First-principles data

We ran DFT (r2SCAN) on monoclinic Y$_2$W$_3$O$_{12}$ (yttrium tungstate) (space group C2/c) and found that its density is 6.68 g cm⁻³, its ΔE vs. competing phases is -19 meV atom⁻¹ and its crystal binding energy relative to isolated atoms is 6.76 eV per atom. When Y2W3O12 (Pbcn) is measured, the density is 4.4 g/cm³.
We ran DFT (r2SCAN) on hexagonal Nb$_4$Pd$_3$ (space group P6/mmm) and found that its density is 9.838 g cm⁻³, its mean nearest-neighbour distance is 2.627 Å, its a is 5.177 Å, its c-axis lattice parameter is 5.024 Å and its ⟨d⟩ from the Pd site to its 4 NNs is 2.589 Å.